{"formula": "GeSiO4", "sg": "P3_121, #152", "xc": "r2SCAN+rVV10", "energy separation to the next conduction band at the CBM [eV]": 1.83, "minimum VB1–VB2 splitting over states near the VBM [eV]": 0.00, "smallest principal effective mass of holes [mₑ]": 4.35, "hole effective mass in the heaviest direction [mₑ]": 17.16, "energy separation between the VBM and the opposite-spin valence band edge [eV]": 0.00, "vertical energy spacing from the valence band edge to the next band below [eV]": 0.24}